Compound  Space group  Functional  Electric field gradient (EFG) V$_{zz}$ at thallium nuclei [×10²¹ V/m²]  Asymmetry parameter of the electric field gradient at Tl  Electric field gradient (EFG) V$_{zz}$ at silver nuclei [×10²¹ V/m²]  Asymmetry parameter of the electric field gradient at Ag  Electric field gradient (EFG) V$_{zz}$ at hafnium nuclei [×10²¹ V/m²]  Asymmetry parameter of the electric field gradient at Hf
HfAgTlSeS$_{2}$  P2$_{1}$/m  r²SCAN  -6.65  0.61  -1.82  0.86  8.95  0.72